First-principles data

Crystal; Space group; System; Method; Calculated bandgap [eV]; experimental value
trigonal AlIn₂As₃; P3̄m1, #164; -; hybrid DFT (HSE06); 0.00; -
C10H12P2O4; P-1; -; DFT (LDA); 3.64; -
monoclinic digallium trisulfide; Cc, #9; -1.5% uniaxial strain along [010], other dimensions held; MGGAC; 2.99; unstrained Ga2S3 (Cc): band gap = 3.4 eV
rhombohedral OsRu₃Ba₄O₁₂; R3̄m, #166; -; hybrid DFT (HSE06); 1.30; -